Calculated properties

[HSE06+BSE] V₂FeBaAgNaO₈ (P3m1), +2% biaxial strain in the (0001) plane (remark: doubtful: a missing or small moment may come from starting with too little spin, or none): optical gap (lowest bright exciton) = 2.628 eV
[DFT (r2SCAN)] Al₅Ir₂ (P6₃/mmc): iridium 5d occupation number per atom = 8.2, iridium 5d band centre (filled states only, Fermi level at zero) = -3.83 eV, aluminum 3p occupation number per atom = 2.1, aluminum 3p band centre (filled states only, Fermi level at zero) = -4.62 eV
[DFT (r2SCAN)] CsGa₃Se₂O₆F₆ (P6₃mc): ratio of bulk modulus to shear modulus = 1.47, longitudinal speed of sound = 4.12 km s⁻¹, shear-wave speed cs = 2.46 km s⁻¹, average acoustic velocity = 2.72 km s⁻¹, Debye temperature θD = 330 K, κph,min = 0.83 W/(m K)
[DFT (r2SCAN)] Zn₉Zr₂Sc (R3̄m): Sc 3d PDOS at EF (states/eV/Sc atom) = 0.95, Zr 4d PDOS at EF (states/eV/Zr atom) = 1.14, Zn 3d PDOS at EF (states/eV/Zn atom) = 0.012
[DFT-PBEsol] Cs2InCl5 (I4mm): K0 = 11 GPa
[DFT (r2SCAN)] MgNi6As4 (P-6m2): stiffness matrix element C11 = 216 GPa, stiffness matrix element C12 = 134 GPa, stiffness matrix element C13 = 114 GPa, stiffness matrix element C33 = 212 GPa, stiffness matrix element C44 = 29.2 GPa
[DFT (r2SCAN)] Ni₂YSi₂ (Pbcm) (remark: the crystal is unstable): −ΔE for reaction with Mg(s) = 0.24 eV per Mg atom
[DFT (r2SCAN)] Au₄MgLa₂Si₃ (P4̄m2): reflectance at a wavelength of 450 nm = 51 %, reflectance at a wavelength of 550 nm = 50 %, reflectance at a wavelength of 633 nm = 47 %, reflectance at a wavelength of 650 nm = 47 %
[DFT (r2SCAN)] Pd₆CoMg (P4/mmm): stiffness matrix element C11 = 182 GPa, stiffness matrix element C12 = 148 GPa, stiffness matrix element C13 = 135 GPa, stiffness matrix element C33 = 192 GPa, stiffness matrix element C44 = 70.8 GPa, stiffness matrix element C66 = 82.3 GPa
[hybrid DFT (HSE06)] antifluorite Mg₂Si: unit-cell edge length a = 6.333 Å; vs measured: a = 6.351 Å
[PET-OMat-S (machine-learned potential)] Cr₂WReTa₄ (Pmm2): K0 = 235 GPa
[r2SCAN+rVV10] PdSiTe₂ (101) (I4̄2d) (remark: perhaps lowered by a distortion): surface energy γ = 0.3 J m⁻²
[r2SCAN+rVV10] HgNa₄As₂ (R3̄m): E_hull = 0.0 meV/atom, cohesive energy (E_coh) = 2.12 eV per atom, crystal density = 3.80 g/cc, E_form (SOC) = -0.506 eV per atom
[r2SCAN+rVV10] C₂H₂N₈O₃Pb (C2/c): E_hull = 492 meV/atom, cohesive energy (E_coh) = 4.46 eV per atom, crystal density = 3.91 g/cc, E_form (SOC) = -0.053 eV per atom
[hybrid DFT (HSE06)] 4H-SiC (P6₃mc), vacancy-B pair (V_Si–B_C) (remark: B_C–v_Si(-2) can rearrange into a lower defect; B_C–v_Si can rearrange into a lower defect): (−2/−3) level relative to the valence band maximum = 2.64 eV, (−2/−3) level's depth below the conduction band minimum = 0.50 eV
[DFT (r2SCAN)] La₂N₂Se (C2/c), at 300 K: lattice thermal conductivity (κl) along [100] = 3.2 W/(m K), b-direction phonon thermal conductivity kph = 3.1 W/(m K), lattice thermal conductivity along the c axis = 3.1 W/(m K)
[HSEsol] NiIr₃ (Pmmm), neutral Ni-on-Ir antisite (Ni_Ir) (next to 10 Ir and 2 Ni), 32-atom cell: density of states within about 0.4 eV of the Fermi energy = 0.821 states/eV per atom
[r2SCAN+rVV10] GaInBr₄ (P2/c): mean Bader basin volume V_Bader of In = 32.2 Å^3, mean Bader basin volume V_Bader of Ga = 12.5 Å^3, mean Bader basin volume V_Bader of Br = 38.3 Å^3
[DFT (r2SCAN)] HgGd (Pm3̄m) (remark: metallic, and in good metals electrons carry most of the heat): ratio of bulk modulus to shear modulus = 2.70, longitudinal speed of sound = 2.98 km s⁻¹, shear-wave speed cs = 1.48 km s⁻¹, average acoustic velocity = 1.67 km s⁻¹, Debye temperature θD = 168 K, κph,min = 0.38 W/(m K)
[DFT (r2SCAN)] LaCoSb2 (P4/nmm), (101) surface: WF = 4.3 eV
[DFT-PBEsol] Sn₂ScBa₃O₉ (P3̄m1): density of states within about 0.4 eV of the Fermi energy = 0.611 states/eV per atom
[HSE06 + SOC] Ag₂La₂O₂TeSe (P4mm): Seebeck coefficient S of the undoped material at 900 K = -385 μV K⁻¹
[DFT (r2SCAN)] GaZr₂C MAX phase (101̄0): H adsorption energy (r2SCAN) = -0.89 eV
[r2SCAN+U] TiNb₃P₆O₂₄ (P1): me* = 7.30 m_e
[DFT (r2SCAN)] GaZn₃Ba₄ (Pmm2): imaginary part of the interband dielectric function at 0.5 eV = 39, imaginary part of the interband dielectric function at 0.75 eV = 31, imaginary part of the interband dielectric function at 1 eV = 20, imaginary part of the interband dielectric function at 1.25 eV = 21, imaginary part of the interband dielectric function at 1.5 eV = 22, imaginary part of the interband dielectric function at 2 eV = 15
[hybrid DFT (HSE06)] Zn₂CdMgO₄ (Cmmm), F-on-O substitution (F_O) (next to 2 Cd, 2 Mg and 2 Zn), 1 in 16 (remark: doubtful: it includes the strain energy of another functional's geometry): ΔE_sub = 0.2 eV
[DFT (r2SCAN)] TaCu₂TlS₄ (Ama2): inverse volume compressibility = 18.9 GPa
[r2SCAN+U shifted to the HSE06 gap] MnNi₃Na₆Sb₂O₁₂ (P2): absorption threshold for vertical transitions at α = 1 μm⁻¹ = 3.95 eV, calculated absorption edge offset above Eg = 1.12 eV, absorption threshold for vertical transitions at α = 10 μm⁻¹ = 5.27 eV, direct absorption coefficient at 589 nm = 0.00 per μm, theoretical maximum power conversion efficiency of a 0.5 μm thick solar cell from direct absorption = 0.4 %
[DFT (r2SCAN)] ThB12H12 (Cc): stiffness matrix element C46 = 3.0 GPa
[hybrid DFT (HSE06)] baddeleyite-type HfO₂, Ta-Sr pair (Ta_Hf–Sr_Hf): (0/−1) level relative to the valence band maximum = 0.92 eV, (−1/−2) level relative to the valence band maximum = 5.00 eV
[r2SCAN+rVV10 and r2SCAN] MgSrBaAsP (Cmc2₁): Fröhlich α (electrons) = 0.982, Eb (electron polaron) = 28 meV, m*_pol (electron) = 0.46 m_e, Fröhlich polaron coupling constant for holes = 1.26, Eb (hole polaron) = 36 meV, m* (hole polaron) = 0.91 m_e
[DFT (r2SCAN)] RhLuH₆ (R3̄m): Debye temperature from elastic wave velocities = 417.4 K